Computed values

crystal & space group & theory & result \\
\hline
GeSiC2 & Pmm2 & LDA & volume of the conventional unit cell 45.81 Å³; number of formula units Z 1; volume per atom 11.45 Å³ \\
trigonal Al$_{8}$Te$_{2}$Se$_{3}$S$_{3}$ & P3m1 & PET-OMat-S+D3(BJ) (machine-learned potential) & volume of the conventional unit cell (16 atoms) 393.5 Å³ \\